Calculated properties

* In3Sn (C2/m), 119Sn Mössbauer spectrum: DFT (r2SCAN) δ(Sn) relative to CaSnO3 or SnO2 2.87 mm/s, quadrupolar splitting for Sn -0.25 mm/s, V_zz(Sn) 3.05 ×10²¹ V/m², asymmetry parameter of the electric field gradient at Sn 0.22
* Sn2Pt9Rh (P4/mmm), 119Sn Mössbauer effect: DFT (r2SCAN) δ(Sn) relative to CaSnO3 or SnO2 1.32 mm/s, quadrupolar splitting for Sn 0.02 mm/s, V_zz(Sn) -0.27 ×10²¹ V/m², asymmetry parameter of the electric field gradient at Sn 0.00
* SnCsSe3 (P-1), 119Sn Mössbauer effect: r²SCAN+rVV10 δ(Sn) relative to CaSnO3 or SnO2 1.47 mm/s, quadrupolar splitting for Sn 0.53 mm/s, V_zz(Sn) -6.05 ×10²¹ V/m², asymmetry parameter of the electric field gradient at Sn 0.62
* SnNiCe (P63/mmc), 119Sn Mössbauer effect: DFT (r2SCAN) δ(Sn) relative to CaSnO3 or SnO2 1.83 mm/s, quadrupolar splitting for Sn -1.31 mm/s, V_zz(Sn) 15.8 ×10²¹ V/m², asymmetry parameter of the electric field gradient at Sn 0.00
* SnGaRhNiLa (P4/nmm), 119Sn Mössbauer effect: DFT (r2SCAN) δ(Sn) relative to CaSnO3 or SnO2 1.68 mm/s, quadrupolar splitting for Sn -0.12 mm/s, V_zz(Sn) 1.39 ×10²¹ V/m², asymmetry parameter of the electric field gradient at Sn 0.00
* SnMnMg (Pnma), 119Sn Mössbauer effect: DFT (r2SCAN) δ(Sn) relative to CaSnO3 or SnO2 1.78 mm/s, quadrupolar splitting for Sn 0.68 mm/s, V_zz(Sn) -7.28 ×10²¹ V/m², asymmetry parameter of the electric field gradient at Sn 0.91
* BiSn6Ba2 (P-3m1), 119Sn Mössbauer effect: DFT (r2SCAN) δ(Sn) relative to CaSnO3 or SnO2 2.42 mm/s, quadrupolar splitting for Sn -0.82 mm/s, V_zz(Sn) 9.75 ×10²¹ V/m², asymmetry parameter of the electric field gradient at Sn 0.34
* ordered Sn0.5Ge0.5As0.5P0.5 (P3m1), 119Sn Mössbauer effect: r²SCAN+rVV10 δ(Sn) relative to CaSnO3 or SnO2 1.86 mm/s, quadrupolar splitting for Sn 0.05 mm/s, V_zz(Sn) -0.60 ×10²¹ V/m², asymmetry parameter of the electric field gradient at Sn 0.00
* LaSnS3 (Pnma), 119Sn Mössbauer spectrum: DFT (r2SCAN) δ(Sn) relative to CaSnO3 or SnO2 2.71 mm/s, quadrupolar splitting for Sn 0.54 mm/s, V_zz(Sn) -6.31 ×10²¹ V/m², asymmetry parameter of the electric field gradient at Sn 0.47
* SnGaNi (F-43m), 119Sn Mössbauer effect: DFT (r2SCAN) δ(Sn) relative to CaSnO3 or SnO2 1.69 mm/s, quadrupolar splitting for Sn 0.00 mm/s
* Ca2SnS4 (Pbam), 119Sn Mössbauer spectrum: DFT (r2SCAN) δ(Sn) relative to CaSnO3 or SnO2 1.15 mm/s, quadrupolar splitting for Sn 0.98 mm/s, V_zz(Sn) -11.7 ×10²¹ V/m², asymmetry parameter of the electric field gradient at Sn 0.26
* Sn4Ga4Sr (P42/nmc), 119Sn Mössbauer effect: DFT (r2SCAN) δ(Sn) relative to CaSnO3 or SnO2 2.64 mm/s, quadrupolar splitting for Sn 0.59 mm/s, V_zz(Sn) -6.84 ×10²¹ V/m², asymmetry parameter of the electric field gradient at Sn 0.50
* Sn2Ni4LaCa (P-6m2), 119Sn Mössbauer effect: DFT (r2SCAN) δ(Sn) relative to CaSnO3 or SnO2 1.50 mm/s, quadrupolar splitting for Sn -1.47 mm/s, V_zz(Sn) 17.7 ×10²¹ V/m², asymmetry parameter of the electric field gradient at Sn 0.00
* SnPt2Sr5 (I4/mcm), 119Sn Mössbauer effect: DFT (r2SCAN) δ(Sn) relative to CaSnO3 or SnO2 1.93 mm/s, quadrupolar splitting for Sn 0.01 mm/s
* Sn2IrLa4 (C2/m), 119Sn Mössbauer effect: DFT (r2SCAN) δ(Sn) relative to CaSnO3 or SnO2 1.94 mm/s, quadrupolar splitting for Sn -1.57 mm/s, V_zz(Sn) 18.9 ×10²¹ V/m², asymmetry parameter of the electric field gradient at Sn 0.13
* Sn2PdRh3 (Cmmm), 119Sn Mössbauer effect: DFT (r2SCAN) δ(Sn) relative to CaSnO3 or SnO2 1.38 mm/s, quadrupolar splitting for Sn 0.35 mm/s, V_zz(Sn) -4.24 ×10²¹ V/m², asymmetry parameter of the electric field gradient at Sn 0.02
* Sn2NiFeNb2 (I-42d), 119Sn Mössbauer effect: DFT (r2SCAN) δ(Sn) relative to CaSnO3 or SnO2 1.45 mm/s, quadrupolar splitting for Sn 0.17 mm/s, V_zz(Sn) -1.82 ×10²¹ V/m², asymmetry parameter of the electric field gradient at Sn 0.87
* Sn3Pd5Mn (P63/mcm), 119Sn Mössbauer effect: DFT (r2SCAN) δ(Sn) relative to CaSnO3 or SnO2 1.55 mm/s, quadrupolar splitting for Sn -1.15 mm/s, V_zz(Sn) 13.8 ×10²¹ V/m², asymmetry parameter of the electric field gradient at Sn 0.09
* SnEuBa (Pnma), 119Sn Mössbauer effect: DFT (r2SCAN) δ(Sn) relative to CaSnO3 or SnO2 1.85 mm/s, quadrupolar splitting for Sn 0.16 mm/s, V_zz(Sn) -1.76 ×10²¹ V/m², asymmetry parameter of the electric field gradient at Sn 0.88
* SnAg2SrSi (I4mm), 119Sn Mössbauer effect: DFT (r2SCAN) δ(Sn) relative to CaSnO3 or SnO2 1.91 mm/s, quadrupolar splitting for Sn -0.11 mm/s, V_zz(Sn) 1.27 ×10²¹ V/m², asymmetry parameter of the electric field gradient at Sn 0.00
* SnBeSb2 (I-42d), 119Sn Mössbauer effect: r²SCAN+rVV10 δ(Sn) relative to CaSnO3 or SnO2 1.94 mm/s, quadrupolar splitting for Sn -0.07 mm/s, V_zz(Sn) 0.90 ×10²¹ V/m², asymmetry parameter of the electric field gradient at Sn 0.00
* SnTi2Hf (Cmcm), 119Sn Mössbauer effect: DFT (r2SCAN) δ(Sn) relative to CaSnO3 or SnO2 1.63 mm/s, quadrupolar splitting for Sn 0.07 mm/s, V_zz(Sn) -0.86 ×10²¹ V/m², asymmetry parameter of the electric field gradient at Sn 0.11
* SnHf4C2P (P-6m2), 119Sn Mössbauer effect: DFT (r2SCAN) δ(Sn) relative to CaSnO3 or SnO2 2.00 mm/s, quadrupolar splitting for Sn 2.54 mm/s, V_zz(Sn) -30.7 ×10²¹ V/m², asymmetry parameter of the electric field gradient at Sn 0.00
* Sn2Au6Ca (P4/mmm), 119Sn Mössbauer effect: DFT (r2SCAN) δ(Sn) relative to CaSnO3 or SnO2 1.70 mm/s, quadrupolar splitting for Sn -0.47 mm/s, V_zz(Sn) 5.65 ×10²¹ V/m², asymmetry parameter of the electric field gradient at Sn 0.00